Calculated properties

compound & space group & case & functional & surface IP [eV] \\
\hline
AlBN$_{2}$(110) & No. 33 & - & r2SCAN & 6.56 \\
CoNbO4 & C2/m & (001) surface, ending in 2 O over Co, from the bulk band edges & r²SCAN+U & 7.31 \\
Ba5Ti2N6 & P-1 & (100) surface, ending in Ba over Ba, from the bulk band edges & HSE06 & 2.07 \\
CuGaTeS & I212121 & (011) surface, ending in Cu over Te, from the bulk band edges & HSE06 & 5.29 \\